Calculated properties

[HSE06+SOC] Na2GeTeO6 (P-31c), hole-type charge carriers (remark: The holes are so heavy that they may hop rather than move in bands, which the calculation assumes): thermoelectric power at 900 K and a carrier density of 1e+18 cm⁻³ = 952 μV/K, thermoelectric power at 900 K and a carrier density of 1e+19 cm⁻³ = 754 μV/K, thermoelectric power at 900 K and a carrier density of 1e+20 cm⁻³ = 555 μV/K, thermoelectric power at 900 K and a carrier density of 1e+21 cm⁻³ = 356 μV/K
[HSE06+SOC] LaYO2Se (P2_1/m), hole-type charge carriers: thermoelectric power at 900 K and a carrier density of 1e+18 cm⁻³ = 679 μV/K, thermoelectric power at 900 K and a carrier density of 1e+19 cm⁻³ = 481 μV/K, thermoelectric power at 900 K and a carrier density of 1e+20 cm⁻³ = 285 μV/K, thermoelectric power at 900 K and a carrier density of 1e+21 cm⁻³ = 111 μV/K
[HSE06+SOC] silicon dioxide (SiO2) (I-42d), hole-type charge carriers: thermoelectric power at 900 K and a carrier density of 1e+18 cm⁻³ = 893 μV/K, thermoelectric power at 900 K and a carrier density of 1e+19 cm⁻³ = 695 μV/K, thermoelectric power at 900 K and a carrier density of 1e+20 cm⁻³ = 497 μV/K, thermoelectric power at 900 K and a carrier density of 1e+21 cm⁻³ = 301 μV/K
[r2SCAN+SOC] ordered Sn0.8Ge0.2Te0.8Se0.2 (R3m), hole-type charge carriers (remark: The undoped crystal's own electrons and holes change the coefficient by 10 μV/K or more up to 10¹⁸ per cm³ at 300 K, up to 10¹⁹ at 600 K and up to 10²⁰ at 900 K, and the second set's often at heavier doping and lower temperature too. Those values, of which some even have their sign reversed, hang on the gap, and on giving electrons and holes the same relaxation time. r2SCAN usually makes a gap too narrow. HSE06 gives these bands a gap of 0.17 eV): thermoelectric power at 900 K and a carrier density of 1e+19 cm⁻³ = 39 μV/K, thermoelectric power at 900 K and a carrier density of 1e+20 cm⁻³ = 185 μV/K, thermoelectric power at 900 K and a carrier density of 1e+21 cm⁻³ = 85 μV/K
[HSE06+SOC] Bi2WO4(TeO3)2 (C2/c), holes: thermoelectric power at 900 K and a carrier density of 1e+18 cm⁻³ = 744 μV/K, thermoelectric power at 900 K and a carrier density of 1e+19 cm⁻³ = 546 μV/K, thermoelectric power at 900 K and a carrier density of 1e+20 cm⁻³ = 349 μV/K, thermoelectric power at 900 K and a carrier density of 1e+21 cm⁻³ = 159 μV/K
[r2SCAN+SOC] Ba2Sr2As2O (I4/mmm), hole-type charge carriers (remark: The undoped crystal's own electrons and holes change the coefficient by 10 μV/K or more up to 10¹⁸ per cm³ at 900 K, and the second set's often at heavier doping and lower temperature too. Those values hang on the gap, and on giving electrons and holes the same relaxation time. r2SCAN usually makes a gap too narrow. HSE06 gives these bands a gap of 1.07 eV): thermoelectric power at 900 K and a carrier density of 1e+18 cm⁻³ = 447 μV/K, thermoelectric power at 900 K and a carrier density of 1e+19 cm⁻³ = 398 μV/K, thermoelectric power at 900 K and a carrier density of 1e+20 cm⁻³ = 224 μV/K, thermoelectric power at 900 K and a carrier density of 1e+21 cm⁻³ = 125 μV/K
[r2SCAN+SOC] ZnMoO4 (P-1), holes (remark: The holes are so heavy that they may hop rather than move in bands, which the calculation assumes): thermoelectric power at 900 K and a carrier density of 1e+18 cm⁻³ = 817 μV/K, thermoelectric power at 900 K and a carrier density of 1e+19 cm⁻³ = 619 μV/K, thermoelectric power at 900 K and a carrier density of 1e+20 cm⁻³ = 420 μV/K, thermoelectric power at 900 K and a carrier density of 1e+21 cm⁻³ = 223 μV/K
[HSE06+SOC] Ba2Pt3O8 (C2/m), hole-type charge carriers: thermoelectric power at 900 K and a carrier density of 1e+18 cm⁻³ = 729 μV/K, thermoelectric power at 900 K and a carrier density of 1e+19 cm⁻³ = 531 μV/K, thermoelectric power at 900 K and a carrier density of 1e+20 cm⁻³ = 333 μV/K, thermoelectric power at 900 K and a carrier density of 1e+21 cm⁻³ = 139 μV/K
[r2SCAN+SOC] Cu4TiTe4 (I-42m), holes (remark: The undoped crystal's own electrons and holes change the coefficient by 10 μV/K or more up to 10¹⁹ per cm³ at 900 K, and the second set's often at heavier doping and lower temperature too. Those values hang on the gap, and on giving electrons and holes the same relaxation time. r2SCAN usually makes a gap too narrow. HSE06 gives these bands a gap of 1.47 eV): thermoelectric power at 900 K and a carrier density of 1e+18 cm⁻³ = 350 μV/K, thermoelectric power at 900 K and a carrier density of 1e+19 cm⁻³ = 571 μV/K, thermoelectric power at 900 K and a carrier density of 1e+20 cm⁻³ = 390 μV/K, thermoelectric power at 900 K and a carrier density of 1e+21 cm⁻³ = 200 μV/K
[HSE06+SOC] ZnInGaSe3S (P1), holes: thermoelectric power at 900 K and a carrier density of 1e+18 cm⁻³ = 719 μV/K, thermoelectric power at 900 K and a carrier density of 1e+19 cm⁻³ = 521 μV/K, thermoelectric power at 900 K and a carrier density of 1e+20 cm⁻³ = 328 μV/K, thermoelectric power at 900 K and a carrier density of 1e+21 cm⁻³ = 157 μV/K
[r2SCAN+SOC] Sr4HfO6 (R-3c), hole-type charge carriers (remark: The holes are so heavy that they may hop rather than move in bands, which the calculation assumes): thermoelectric power at 900 K and a carrier density of 1e+18 cm⁻³ = 866 μV/K, thermoelectric power at 900 K and a carrier density of 1e+19 cm⁻³ = 668 μV/K, thermoelectric power at 900 K and a carrier density of 1e+20 cm⁻³ = 469 μV/K, thermoelectric power at 900 K and a carrier density of 1e+21 cm⁻³ = 273 μV/K
[r2SCAN+SOC] germanium-III, hole-type charge carriers (remark: The undoped crystal's own electrons and holes change the coefficient by 10 μV/K or more up to 10¹⁸ per cm³ at 600 K and up to 10¹⁹ at 900 K, and the second set's often at heavier doping and lower temperature too. Those values hang on the gap, and on giving electrons and holes the same relaxation time. r2SCAN usually makes a gap too narrow. HSE06 gives these bands a gap of 0.93 eV): thermoelectric power at 900 K and a carrier density of 1e+18 cm⁻³ = 8 μV/K, thermoelectric power at 900 K and a carrier density of 1e+19 cm⁻³ = 459 μV/K, thermoelectric power at 900 K and a carrier density of 1e+20 cm⁻³ = 305 μV/K, thermoelectric power at 900 K and a carrier density of 1e+21 cm⁻³ = 132 μV/K
[r2SCAN+SOC] BaIn2 (Imma), holes (remark: The undoped crystal's own electrons and holes change the coefficient by 10 μV/K or more up to 10²¹ per cm³ at 300 K, up to 10²¹ at 600 K and up to 10²¹ at 900 K, and the second set's often at heavier doping and lower temperature too. Those values hang on the overlap, and on giving electrons and holes the same relaxation time. r2SCAN can close a real gap. HSE06 gives these bands no gap): thermoelectric power at 900 K and a carrier density of 1e+18 cm⁻³ = 3 μV/K, thermoelectric power at 900 K and a carrier density of 1e+19 cm⁻³ = 4 μV/K, thermoelectric power at 900 K and a carrier density of 1e+20 cm⁻³ = 5 μV/K, thermoelectric power at 900 K and a carrier density of 1e+21 cm⁻³ = 19 μV/K
[r2SCAN+SOC] YbAgBi (P6_3mc), hole-type charge carriers (remark: The undoped crystal's own electrons and holes change the coefficient by 10 μV/K or more up to 10²¹ per cm³ at 300 K, up to 10²¹ at 600 K and up to 10²¹ at 900 K, and the second set's often at heavier doping and lower temperature too. Those values, of which some even have their sign reversed, hang on the overlap, and on giving electrons and holes the same relaxation time. r2SCAN can close a real gap): thermoelectric power at 900 K and a carrier density of 1e+18 cm⁻³ = -83 μV/K, thermoelectric power at 900 K and a carrier density of 1e+19 cm⁻³ = -83 μV/K, thermoelectric power at 900 K and a carrier density of 1e+20 cm⁻³ = -83 μV/K, thermoelectric power at 900 K and a carrier density of 1e+21 cm⁻³ = -89 μV/K
[HSE06+SOC] YInSeS (P-6m2), mobile electrons: thermoelectric power at 900 K and a carrier density of 1e+18 cm⁻³ = -701 μV/K, thermoelectric power at 900 K and a carrier density of 1e+19 cm⁻³ = -513 μV/K, thermoelectric power at 900 K and a carrier density of 1e+20 cm⁻³ = -321 μV/K, thermoelectric power at 900 K and a carrier density of 1e+21 cm⁻³ = -150 μV/K
[r2SCAN+SOC] monoclinic Cu2SiS3, hole-type charge carriers (remark: The undoped crystal's own electrons and holes change the coefficient by 10 μV/K or more up to 10¹⁹ per cm³ at 900 K, and the second set's often at heavier doping and lower temperature too. Those values hang on the gap, and on giving electrons and holes the same relaxation time. r2SCAN usually makes a gap too narrow. HSE06 gives these bands a gap of 1.75 eV): thermoelectric power at 900 K and a carrier density of 1e+18 cm⁻³ = 240 μV/K, thermoelectric power at 900 K and a carrier density of 1e+19 cm⁻³ = 522 μV/K, thermoelectric power at 900 K and a carrier density of 1e+20 cm⁻³ = 341 μV/K, thermoelectric power at 900 K and a carrier density of 1e+21 cm⁻³ = 177 μV/K
[r2SCAN+SOC] Cu2InAlTe4 (I-4), holes (remark: The undoped crystal's own electrons and holes change the coefficient by 10 μV/K or more up to 10¹⁸ per cm³ at 900 K, and the second set's often at heavier doping and lower temperature too. Those values hang on the gap, and on giving electrons and holes the same relaxation time. r2SCAN usually makes a gap too narrow. HSE06 gives these bands a gap of 1.34 eV): thermoelectric power at 900 K and a carrier density of 1e+18 cm⁻³ = 420 μV/K, thermoelectric power at 900 K and a carrier density of 1e+19 cm⁻³ = 433 μV/K, thermoelectric power at 900 K and a carrier density of 1e+20 cm⁻³ = 247 μV/K, thermoelectric power at 900 K and a carrier density of 1e+21 cm⁻³ = 107 μV/K
[HSE06+SOC] BiScS3 (P2_1/m), hole-type charge carriers: thermoelectric power at 900 K and a carrier density of 1e+18 cm⁻³ = 634 μV/K, thermoelectric power at 900 K and a carrier density of 1e+19 cm⁻³ = 437 μV/K, thermoelectric power at 900 K and a carrier density of 1e+20 cm⁻³ = 242 μV/K, thermoelectric power at 900 K and a carrier density of 1e+21 cm⁻³ = 70 μV/K
[r2SCAN+SOC] LuCuO2 (R-3m), hole-type charge carriers: thermoelectric power at 900 K and a carrier density of 1e+18 cm⁻³ = 876 μV/K, thermoelectric power at 900 K and a carrier density of 1e+19 cm⁻³ = 678 μV/K, thermoelectric power at 900 K and a carrier density of 1e+20 cm⁻³ = 480 μV/K, thermoelectric power at 900 K and a carrier density of 1e+21 cm⁻³ = 281 μV/K
[r2SCAN+SOC] Ba3TeS2 (P-3m1), mobile electrons: thermoelectric power at 900 K and a carrier density of 1e+18 cm⁻³ = -642 μV/K, thermoelectric power at 900 K and a carrier density of 1e+19 cm⁻³ = -444 μV/K, thermoelectric power at 900 K and a carrier density of 1e+20 cm⁻³ = -250 μV/K, thermoelectric power at 900 K and a carrier density of 1e+21 cm⁻³ = -85 μV/K
[r2SCAN+SOC] Mg6HfS8 (Fm-3m), mobile electrons: thermoelectric power at 900 K and a carrier density of 1e+18 cm⁻³ = -760 μV/K, thermoelectric power at 900 K and a carrier density of 1e+19 cm⁻³ = -562 μV/K, thermoelectric power at 900 K and a carrier density of 1e+20 cm⁻³ = -363 μV/K, thermoelectric power at 900 K and a carrier density of 1e+21 cm⁻³ = -166 μV/K
[r2SCAN+SOC] CeHf3O8 (P-1), hole-type charge carriers: thermoelectric power at 900 K and a carrier density of 1e+18 cm⁻³ = 829 μV/K, thermoelectric power at 900 K and a carrier density of 1e+19 cm⁻³ = 631 μV/K, thermoelectric power at 900 K and a carrier density of 1e+20 cm⁻³ = 433 μV/K, thermoelectric power at 900 K and a carrier density of 1e+21 cm⁻³ = 236 μV/K
[HSE06+SOC] AgHg2InTe4 (I-42m), mobile electrons: thermoelectric power at 900 K and a carrier density of 1e+18 cm⁻³ = -139 μV/K, thermoelectric power at 900 K and a carrier density of 1e+19 cm⁻³ = -113 μV/K
[r2SCAN+SOC] thortveitite (scandium disilicate) (C2/m), hole-type charge carriers: thermoelectric power at 900 K and a carrier density of 1e+18 cm⁻³ = 858 μV/K, thermoelectric power at 900 K and a carrier density of 1e+19 cm⁻³ = 660 μV/K, thermoelectric power at 900 K and a carrier density of 1e+20 cm⁻³ = 462 μV/K, thermoelectric power at 900 K and a carrier density of 1e+21 cm⁻³ = 266 μV/K